DFT results

Formula, Symmetry, Theory, Result
sodium hexachloromolybdate(III), P-31c, r2SCAN+U+rVV10, "rms displacement at 298 K (Na, c) 0.167 Å; rms displacement at 298 K (Na, perpendicular to c) 0.159 Å; rms displacement at 298 K (Mo, c) 0.128 Å; rms displacement at 298 K (Mo, perpendicular to c) 0.125 Å; rms displacement at 298 K (Cl, c) 0.159 Å; rms displacement at 298 K (Cl, perpendicular to c) 0.159 Å"
palladium selenide (Pd7Se2), P2_1/c, r²SCAN, "rms displacement at 298 K (Pd, a) 0.105 Å; rms displacement at 298 K (Pd, b) 0.100 Å; rms displacement at 298 K (Pd, c) 0.105 Å; rms displacement at 298 K (Se, a) 0.096 Å; rms displacement at 298 K (Se, b) 0.091 Å; rms displacement at 298 K (Se, c) 0.115 Å"
AgHf2O12P3, R-3c, r²SCAN, "rms displacement at 298 K (O, c) 0.113 Å; rms displacement at 298 K (O, perpendicular to c) 0.114 Å"
CaSi2O5, P-1, r²SCAN, "rms displacement at 298 K (Ca, a) 0.089 Å; rms displacement at 298 K (Ca, b) 0.069 Å; rms displacement at 298 K (Ca, c) 0.072 Å; rms displacement at 298 K (Si, a) 0.061 Å; rms displacement at 298 K (Si, b) 0.053 Å; rms displacement at 298 K (Si, c) 0.056 Å"